Simulation summary

Crystal	Space group	Theory	Result
cubic Os4Zr11	Fm-3m	r²SCAN	modulus of rigidity 42.4 GPa; E-modulus 116 GPa; Poisson's ratio (μ) 0.37; calculated density 9.58 g/cm3; bulk modulus under hydrostatic loading 143 GPa; elastic anisotropy (universal index) 0.01
tetragonal InO6RuSb	P42nm	r²SCAN	Pugh's ductility index (B/G) 2.21; longitudinal elastic wave velocity (vl) 7.11 km/s; shear wave velocity 3.78 km/s; average acoustic velocity 4.22 km/s; characteristic Debye temperature Θ 554 K; glass limit of κ_lat 1.6 W/(m K)
monoclinic C14H14N8S4	P21/c	HSE	theoretical energy gap 2.95 eV
1L-GaSe/1L-InSe	-	HSE06 with r2SCAN's spin-orbit shift	theoretical band gap Eg of InSe 2.39 eV; theoretical band gap Eg of GaSe 2.98 eV